DFT results

r²SCAN predicts that tetragonal Os2YbP2 in I4/mmm, no. 139 has a real permittivity ε′ at 633 nm of 4.1 and an imaginary part of the dielectric function at 633 nm of 11. r²SCAN gives cubic AlIrFeMn in F-43m, no. 216 a real permittivity ε′ at 633 nm of 7.3 and an imaginary part of the dielectric function at 633 nm of 23. r²SCAN gives orthorhombic Mo14TiZr in Cmmm, no. 65 a real permittivity ε′ at 633 nm of -2.9 and an imaginary part of the dielectric function at 633 nm of 30.